Calculated properties

CaMgYZn (F-43m, No. 216), Cu-on-Zn substitution, 1/8 substitution / r2SCAN+SOC / density of states within about 0.4 eV of the Fermi level: 0.666 states/eV per atom
B8 aluminium phosphide / LAK / density of states within about 0.4 eV of the Fermi level: 0.118 states/eV per atom
Sn₂Si₄C₃Ge₃ (P1, No. 1), neutral C vacancy (next to 3 Si), cell size N_atoms = 24 / HSE06 hybrid DFT / density of states within about 0.4 eV of the Fermi level: 0.146 states/eV per atom
Ti₂Si (I4/mcm, No. 140), C-on-Si substitution, 1/8 substitution / HSE06 hybrid DFT / density of states within about 0.4 eV of the Fermi level: 0.365 states/eV per atom
Sr₂NiO₄ (I4/mmm, No. 139), magnetic moments reversed on every other (101) plane / GGA-PBEsol / density of states within about 0.4 eV of the Fermi level: 1.059 states/eV per atom / largest spin moment on one atom: 0.134 μB / energy relative to the ferromagnetic start: -0.87 meV per Ni atom
VMo2TaS8 (Pmm2) / r2SCAN+rVV10 / density of states within about 0.4 eV of the Fermi level: 0.470 states/eV per atom
Rh₂Al₅ (P6₃/mmc, No. 194), Pd-on-Al substitution (next to 8 Al and 4 Rh), 1/20 substitution / GGA-PBEsol / density of states within about 0.4 eV of the Fermi level: 0.314 states/eV per atom
WTiO₄ (I4₁md, No. 109) / OFR2 / density of states within about 0.4 eV of the Fermi level: 0.517 states/eV per atom
Zr₅Te₄ (I4/m, No. 87) / GGA-PBEsol / density of states within about 0.4 eV of the Fermi level: 0.650 states/eV per atom
SrCa3Zn2 (P4mm) / HSE03 / density of states within about 0.4 eV of the Fermi level: 0.727 states/eV per atom
HfInN₂ (P4/mmm, No. 123) / SCAN / density of states within about 0.4 eV of the Fermi level: 0.269 states/eV per atom
SrAl₃Si (I4mm, No. 107), Sb-on-Si substitution, 1/5 substitution / MS-PBEl / density of states within about 0.4 eV of the Fermi level: 0.390 states/eV per atom
Ag₃GeS₄ (I-42m, No. 121) / HSE06 hybrid DFT / density of states within about 0.4 eV of the Fermi level: 0.496 states/eV per atom
NbSi (P2₁3, No. 198), vanadium-on-Nb substitution, 1/16 substitution / vdW-DF3-opt2 / density of states within about 0.4 eV of the Fermi level: 0.528 states/eV per atom
SrHf₁₅C₁₆ (Im-3m, No. 229) / GGA-PBEsol / density of states within about 0.4 eV of the Fermi level: 0.219 states/eV per atom
Pt₂PdGe (Fmmm, No. 69), Cu-on-Pt substitution (13-fold site), 1/16 substitution / HSE06 hybrid DFT / density of states within about 0.4 eV of the Fermi level: 0.207 states/eV per atom
Sn3Ge8C3 (Cm), neutral C vacancy (site 1 of 3), 42-atom cell / r2SCAN meta-GGA / density of states within about 0.4 eV of the Fermi level: 0.160 states/eV per atom
Ti4SnC2P (P-6m2) / HISS / density of states within about 0.4 eV of the Fermi level: 0.253 states/eV per atom
omega-tungsten diboride, Ga-on-B substitution (site 2 of 3), 1/32 substitution / GGA-PBEsol / density of states within about 0.4 eV of the Fermi level: 0.277 states/eV per atom
Y₃AlO (Pm-3m, No. 221) / r2SCAN+D3(BJ)-ATM / density of states within about 0.4 eV of the Fermi level: 0.551 states/eV per atom
In₁₂C₂P₃N (P1, No. 1) / GGA-PBEsol / density of states within about 0.4 eV of the Fermi level: 0.273 states/eV per atom / energy of mixing from In6CN2 and In6CP2 in the C2/m structure: 13.46 meV/atom
Ti₂ZnSb₃ (P-4m2, No. 115) / r2SCAN+SOC / density of states within about 0.4 eV of the Fermi level: 0.624 states/eV per atom
Ru₂Cl₅I (Amm2, No. 38), Mn-on-Ru substitution, 1/8 substitution / rVV10 / density of states within about 0.4 eV of the Fermi level: 0.696 states/eV per atom / spin polarisation near the Fermi level: 18.93 % / largest spin moment on one atom: 3.539 μB
Ag₆Cu (R-3m, No. 166), neutral interstitial Cu, cell size N_atoms = 28 / r2SCAN meta-GGA / density of states within about 0.4 eV of the Fermi level: 0.249 states/eV per atom
L12 titanium trialuminide (Pm-3m, No. 221) / HSE06 hybrid DFT / density of states within about 0.4 eV of the Fermi level: 0.445 states/eV per atom
UAsTe (P4/nmm, No. 129) / EV93 / density of states within about 0.4 eV of the Fermi level: 1.497 states/eV per atom / spin polarisation near the Fermi level: 83.42 % / largest spin moment on one atom: 2.306 μB; vs experimental value: UAsTe (I4/mmm): ordered moment = 1.29 μB (for U, neutron diffraction)
LiSe₈ (C2/m, No. 12) / rVV10 / density of states within about 0.4 eV of the Fermi level: 0.292 states/eV per atom
CdSSe₂ (C2/m, No. 12) / GGA-PBEsol / density of states within about 0.4 eV of the Fermi level: 0.127 states/eV per atom
Cs₂VCl₄Br₂ (I4/mmm, No. 139), Rb-on-Cs substitution, 1/8 substitution / r2SCAN meta-GGA / density of states within about 0.4 eV of the Fermi level: 0.159 states/eV per atom / spin polarisation near the Fermi level: 98.26 % / net spin moment of the cell: 4 μB / largest spin moment on one atom: 1.007 μB
HfTiI₆ (P-31m, No. 162), neutral Ar interstitial, cell size N_atoms = 24 / r2SCAN meta-GGA (remark: doubtful: the cells may differ in a second way, such as a distortion that only some of them made, so their differences needn't come from the stated change) / density of states within about 0.4 eV of the Fermi level: 0.251 states/eV per atom / spin polarisation near the Fermi level: 54.93 % / net spin moment of the cell: 5.698 μB / largest spin moment on one atom: 1.458 μB
SnGe₁₁ (Pmm2, No. 25), neutral interstitial Ge, cell size N_atoms = 24 / BLYP / density of states within about 0.4 eV of the Fermi level: 0.266 states/eV per atom
MgRh₂In (P4/mmm, No. 123), neutral In-on-Rh antisite defect, cell size N_atoms = 32 / r2SCAN meta-GGA / density of states within about 0.4 eV of the Fermi level: 0.259 states/eV per atom